DFT results

SG4 gives NbRb2Cl4Br2 in No. 139 a unit cell volume (Z = 2) of 538.6 Å³ and a volume per atom of 29.92 Å³.
LDA gives SnAgNi2 in No. 194 a unit cell volume of 115.2 Å³, a number of atoms in the cell of 8 and a volume per atom of 14.40 Å³.